Computed values

When tetragonal Ga3N2Sb (I-4m2, #119) is calculated with DFT-PBEsol, the cell volume V is 194.4 Å³, the number of atoms in the cell is 12 and the volume per atom is 16.20 Å³.